Simulation summary

SCAN+rVV10 run on Nb4CuSn [I422] finished: unit cell volume (Z = 2) = 211.0 Å³
r²SCAN+rVV10 run on BiSnTe [P3m1] finished: unit cell volume = 93.84 Å³, number of atoms in the cell = 3
vdW-DF run on CS2 [P42/mnm] finished: unit cell volume = 162.9 Å³, number of formula units Z = 2
r2SCAN run on Au2Sn3Pb [Pn-3m] finished: volume of the conventional unit cell (Z = 2) = 312.2 Å³
r2SCAN run on W3AlB3 [Cmcm] finished: unit cell volume (28 atoms) = 303.8 Å³
LDA run on LaY [R3m] finished: cell volume (hexagonal axes) = 579.6 Å³, number of atoms in the cell = 18
r2SCAN run on Nb5Sn [P2/m] finished: conventional cell volume = 111.1 Å³, number of formula units Z = 1
optB88-vdW run on Li6CuZn [P-6m2] (remark: doubtful: the cell may not be fully relaxed) finished: cell volume V = 127.7 Å³, number of formula units Z = 1
r2SCAN run on Ni2ZnGe3 [R3m] finished: unit cell volume (hexagonal axes, 18 atoms) = 266.9 Å³
r2SCAN run on GaMo3O6 [R3] finished: cell volume V (hexagonal axes) = 727.8 Å³, number of atoms in the cell = 60, volume per atom = 12.13 Å³
r²SCAN+D3(BJ) run on In2TeSe [R3m] finished: unit-cell volume (hexagonal axes) = 387.5 Å³, number of formula units Z = 3
LDA run on In4GaSb4As [Imm2] finished: cell volume V (20 atoms) = 624.4 Å³
HISS run on CaCu2Zn2B [P4/mmm] finished: conventional cell volume (Z = 1) = 91.86 Å³, volume per atom = 15.31 Å³
PBEsol run on BaSrIn2 [R3m] finished: volume of the conventional unit cell (hexagonal axes) = 445.6 Å³, number of atoms in the cell = 12
PBEsol run on YRuPbSi [P21/m] finished: unit cell volume = 164.0 Å³, number of atoms in the cell = 8
r2SCAN run on BiSnSbO6 [P312] finished: unit-cell volume = 123.4 Å³, number of atoms in the cell = 9, volume per atom = 13.71 Å³